We ran DFT (r2SCAN) on Sr3CrSbO7 (I4mm) and found that its Neel temperature is 113 K, its mean field temperature is 281 K, its Curie Weiss temperature is -294 K, its magnon bandwidth is 49 meV and its fastest magnon speed is 21 km/s.

When MnSc₂SnO₆ (No. 146) is calculated with r²SCAN+U, the Neel temperature is 1.9 K, the mean field temperature is 4.5 K, the Curie Weiss temperature is -12 K, the magnon bandwidth is 0.86 meV, the fastest magnon speed is 0.51 km/s and the slowest magnon speed is 0.08 km/s.

We ran r²SCAN+U on Li₇Co₅O₁₂ (No. 2) and found that its Neel temperature is 11 K, its mean field temperature is 27 K, its Curie Weiss temperature is -22 K, its magnon bandwidth is 15 meV and its fastest magnon speed is 4.8 km/s.

We ran r²SCAN+U+rVV10 on CsMnIn₂Cl₅ (No. 140) and found that its Neel temperature is 3.9 K, its mean field temperature is 5.4 K, its Curie Weiss temperature is -5.4 K, its magnon bandwidth is 0.56 meV, its fastest magnon speed is 0.37 km/s and its slowest magnon speed is 0.29 km/s.

When MgIn6WO12 (P-1) is calculated with r²SCAN+U, the Neel temperature is 5.2 K, the mean field temperature is 7.7 K, the Curie Weiss temperature is -5.5 K, the magnon bandwidth is 2.8 meV, the fastest magnon speed is 1.2 km/s and the slowest magnon speed is 0.58 km/s.

When BiGa₂RuO₈ (No. 65) is calculated with DFT (r2SCAN), the Neel temperature is 43 K, the mean field temperature is 67 K, the Curie Weiss temperature is -94 K, the magnon bandwidth is 47 meV, the fastest magnon speed is 21 km/s and the slowest magnon speed is 11 km/s.

We ran DFT (r2SCAN) on Ni₂Rh₃Ir (No. 123) and found that its Neel temperature is 612 K, its mean field temperature is 984 K, its Curie Weiss temperature is 891 K and its magnon bandwidth is 1100 meV.

Experimentally, MnRh2O4 (Fd-3m) has a Néel temperature of 15 K and a Curie-Weiss temperature of -25 K (spinel). When MnRh₂O₄ (No. 227) is calculated with r²SCAN+U, the Neel temperature is 36 K, the mean field temperature is 46 K, the Curie Weiss temperature is -32 K, the magnon bandwidth is 4.9 meV and the fastest magnon speed is 1.9 km/s.

When C₅H₅Cl₂CuNO (No. 14) is calculated with r²SCAN+rVV10, the Neel temperature is 12 K, the mean field temperature is 154 K, the Curie Weiss temperature is -146 K, the magnon bandwidth is 39 meV, the fastest magnon speed is 16 km/s and the slowest magnon speed is 6.9 km/s.

We ran r²SCAN+U on K₂NaMoO₄ (No. 82) and found that its Neel temperature is 1.4 K, its mean field temperature is 2.8 K, its Curie Weiss temperature is -4.9 K, its magnon bandwidth is 1.6 meV, its fastest magnon speed is 0.99 km/s and its slowest magnon speed is 0.34 km/s.

We ran r²SCAN+U+rVV10 on CsAgCo2Br6 (C2/c) and found that its Neel temperature is 16 K, its mean field temperature is 60 K and its Curie Weiss temperature is -66 K.

We ran DFT (r2SCAN) on silver(II) sulfate (No. 62) and found that its Neel temperature is 139 K, its mean field temperature is 250 K, its Curie Weiss temperature is -234 K, its magnon bandwidth is 165 meV, its fastest magnon speed is 86 km/s and its slowest magnon speed is 29 km/s.

When K2MnCl2F2 (I4/mmm) is calculated with r²SCAN+U, the Neel temperature is 25 K, the mean field temperature is 61 K, the Curie Weiss temperature is -64 K, the magnon bandwidth is 6.3 meV and the fastest magnon speed is 2.9 km/s.

We ran r²SCAN+U on MgFeInO₄ (No. 74) and found that its Neel temperature is 23 K, its mean field temperature is 42 K, its Curie Weiss temperature is -112 K, its magnon bandwidth is 7.5 meV and its fastest magnon speed is 3.5 km/s.

We ran DFT (r2SCAN) on rubidium hexafluoroiridate(V) (No. 166) and found that its Neel temperature is 7.2 K, its mean field temperature is 10 K, its Curie Weiss temperature is -10 K, its magnon bandwidth is 2.6 meV, its fastest magnon speed is 1.2 km/s and its slowest magnon speed is 1.0 km/s.

We ran r²SCAN+U on MnTiO₄ (No. 13) and found that its Neel temperature is 26 K, its mean field temperature is 40 K, its Curie Weiss temperature is 6.7 K, its magnon bandwidth is 12 meV, its fastest magnon speed is 2.0 km/s and its slowest magnon speed is 0.83 km/s.